Compound	Symmetry	Functional	Remark	Result
Ba3TmRu2O9	P63/mmc	r²SCAN	4f levels left out	energy above the hull (EAH) 0.0 meV per atom; mass per unit volume 7.15 g/cm³; net magnetic moment excluding 4f moments 0.00 μB per formula unit
K₂ZnTe₂	Ibam, #72	r²SCAN+rVV10	-	energy above the hull (EAH) 0.0 meV per atom; E_coh per atom 2.74 eV per atom; mass per unit volume 3.81 g/cm³; E_form (SOC) -1.023 eV per atom